r2SCAN run on beta-BaCu₂S₂ finished: computed least direct gap = 0.74 eV [experiment: BaCu2S2 (α, Pnma): band gap = 2.3 eV]
r2SCAN run on Sc4RhIn12 (Im-3m) finished: shear modulus = 31.3 GPa, Young's modulus = 82.2 GPa, Poisson ratio = 0.31, density = 7.19 g/cm³, hydrostatic bulk modulus = 72.6 GPa, universal anisotropy index = 0.09
r²SCAN+rVV10 run on Ba3Te2S (P-3m1) finished: shear modulus = 20.6 GPa, Young's modulus = 52.0 GPa, Poisson ratio = 0.26, density = 4.92 g/cm³, hydrostatic bulk modulus = 36.2 GPa, universal anisotropy index = 1.3
r2SCAN run on hcp In finished: colour CIELAB (L*) = 97, colour CIELAB (a*) = 0.00, colour CIELAB (b*) = 0.00, colour CIELAB (C*) = 0.00